BaGe2As2 (P4_2mc), substitutional S on the As site, at the allowed chemical potentials that minimize its formation energy
functional: r2SCAN+rVV10 with HSE06 band edges
formation energy with Fermi level at valence band top (charge +1): 1.01 eV
formation energy with Fermi level at valence band top (charge 0): 1.70 eV
formation energy with Fermi level at valence band top (charge -1): 2.41 eV